First-principles data

tetragonal Dy$_{2}$LuPbB (P4/mmm, No. 123), (0 0 1)-oriented surface / r2SCAN / surface energy γ 1.3 J/m^2
tetragonal ordered BaSe$_{0.5}$Te$_{0.5}$ (P4/mmm, No. 123), (1 1 0)-oriented surface, thickness t = 16.9 Å / PBEsol / surface energy γ 0.3 J/m^2
cubic Hf$_{3}$SiO$_{8}$ (P$\bar{4}$3m, No. 215), (3 1 0)-oriented surface / r2SCAN / surface energy γ 1.6 J/m^2
orthorhombic Mn$_{7}$Cu$_{2}$Ga$_{3}$ (Immm, No. 71), (1 1 0)-oriented surface / r2SCAN / surface energy γ 1.6 J/m^2